First-principles data

* AlAgMg$_{2}$S$_{4}$ [Ama2]: HSE06 hybrid DFT volume of the unit cell 705.7 Å³, number of atoms in the cell 32
* SbVC$_{2}$ [R3m]: PBE+D3(BJ) volume of the unit cell (hexagonal axes) 191.7 Å³, number of atoms in the cell 12, volume per atom 15.97 Å³
* body-centered tetragonal indium metal: GGA-PBE unit cell volume (2 atoms) 55.02 Å³
* Sn$_{2}$Ti$_{2}$Te$_{3}$SSe$_{4}$ [P1]: r2SCAN meta-GGA cell volume 397.5 Å³, number of formula units Z 1
* Sc2BiO2 [I4/mmm]: r2SCAN meta-GGA unit cell volume (Z = 2) 171.2 Å³
* AlGa$_{7}$ [Fm$\bar{3}$m]: LAK unit cell volume 577.6 Å³, number of formula units Z 4
* Hf2MoAg [P4/mmm]: HSE06 hybrid DFT conventional cell volume 76.70 Å³, number of atoms in the cell 4
* Tl$_{2}$PbSe$_{2}$O$_{8}$ [R$\bar{3}$m]: r2SCAN meta-GGA volume of the unit cell (hexagonal axes) 643.3 Å³, number of atoms in the cell 39, volume per atom 16.50 Å³
* PbGe$_{2}$SeTe$_{2}$ [P3m1]: r2SCAN meta-GGA unit cell volume (6 atoms) 171.5 Å³
* Ca5In [P-1]: HISS cell volume 232.1 Å³, number of formula units Z 1, volume per atom 38.69 Å³
* Bi$_{2}$CdIr$_{2}$Sr [P$\bar{4}$m2]: r2SCAN meta-GGA volume of the conventional unit cell (6 atoms) 149.5 Å³
* zinc-blende FeO [F-43m]: GGA-PBEsol (remark: not the ground state) volume of the unit cell 93.66 Å³, number of formula units Z 4
* wurtzite ZnO [P63mc]: GGA-PBE volume of the conventional unit cell (4 atoms) 49.34 Å³, volume per atom 12.34 Å³
* tantalum(III) nitride (TaN) [P6$_{3}$/mmc]: DFT-LDA unit cell volume (4 atoms) 41.59 Å³
* PbSrSSe [R3m]: MACE-MPA-0 (machine-learned potential) unit cell volume (hexagonal axes, 12 atoms) 350.8 Å³
* Ga$_{3}$LuY$_{3}$B [Cm]: r2SCAN meta-GGA unit cell volume (Z = 2) 346.6 Å³
* CsLuS2 [R-3m]: PET-OMAD-S (machine-learned potential) conventional cell volume (hexagonal axes, 12 atoms) 322.5 Å³
* Sn$_{6}$Fe$_{6}$Dy [Cmcm]: r2SCAN meta-GGA cell volume 907.9 Å³, number of formula units Z 4
* TiIn$_{2}$CaO$_{6}$ [R3]: MACE-MPA-0+D3(BJ) (machine-learned potential) cell volume (hexagonal axes, 30 atoms) 378.9 Å³, volume per atom 12.63 Å³
* Ni$_{3}$PdGe$_{2}$Si$_{2}$ [Pm]: SevenNet-0 (machine-learned potential) volume of the conventional unit cell (Z = 1) 109.3 Å³, volume per atom 13.66 Å³
* AlB2-type titanium diboride [P6/mmm]: GGA-PBE cell volume V 25.72 Å³, number of formula units Z 1
* Ni$_{9}$Fe$_{2}$Si [P4/mmm]: r2SCAN+rVV10 unit cell volume (Z = 1) 127.3 Å³
* PtZr$_{2}$Ge$_{2}$ [C2/m]: r2SCAN meta-GGA volume of the unit cell 362.8 Å³, number of formula units Z 4
* AlFeTh [P$\bar{6}$2m]: r2SCAN meta-GGA conventional cell volume (Z = 3) 179.6 Å³